Simulation summary

Compound  Symmetry  Case  Theory  Remark  Result
triclinic CuRu2(P2O7)2  P-1  -  r²SCAN  -  DOS at EF 0.18 per eV per atom
rhombohedral InGa5BP7  R3m  with the lattice vectors of InGa5BAs7  HSE06  -  calculated smallest valence-to-conduction band gap at the same k-point 0.636 eV
RbMgBi  P4/nmm  -0.75% biaxial strain in the (110) plane  mBEEF  -  atomic volume 36 Å³/atom
amorphous B39Si36P25 oxide  -  -  r²SCAN  a learned potential made the glass  total dielectric constant (electronic + ionic) 4.184
CsLiCeTe3  P21/m  -  r2SCAN+rVV10  -  shortest Li–Te bond length 2.77 Å; shortest Ce–Te bond length 2.99 Å; shortest Cs–Te bond length 3.85 Å
monoclinic KNbOBr2Cl2  C2  -  r2SCAN+rVV10  -  DOS effective mass m*_DOS (holes) 4.2 mₑ; effective DOS Nv (T = 300 K) 2.2e+20 cm^-3; splitting of the top two valence bands 0.03 eV
monoclinic Lu2WO6  P2/c  Cl-for-O substitution, 4g site at (0.35, 0.03, 0.07)  HSE06  -  (+/0) level relative to the valence band maximum 3.78 eV; (+/0) level's depth below the conduction band minimum 0.94 eV
monoclinic CsAgYCl6  C2  -  HSE06  -  calculated band gap Eg 1.6 eV
cubic Ag3TaS4  P-43m  -  r2SCAN+rVV10  -  calculated smallest valence-to-conduction band separation at the same k-point 2.56 eV; calculated band gap with SOC 1.96 eV
monoclinic LaBSe3  P21/c  -  r2SCAN shifted to the HSE06 gap  -  calculated optical absorption onset relative to Eg 0.43 eV; lowest photon energy with direct absorption coefficient α_dir ≥ 10 μm⁻¹ 2.57 eV; 589 nm absorption coefficient due to k-conserving transitions 0.00 per μm; η_max of an ideal 0.5 μm thick solar cell (direct transitions only) 13.9 %
Ba3W2O9  R-3c  electrons  HSE06 + SOC  -  maximum PF/τ at 300 K 10 ×10¹⁰ W/(m K² s); maximum PF/τ at 600 K 10 ×10¹⁰ W/(m K² s); maximum PF/τ at 900 K 9.4 ×10¹⁰ W/(m K² s)
AuAg4  -  thin film exposing the (10-11) face, ~10 Å thick ({733} of the parent cubic lattice)  OFR2  -  DOS within ~0.2 eV of EF 0.256 states/eV per atom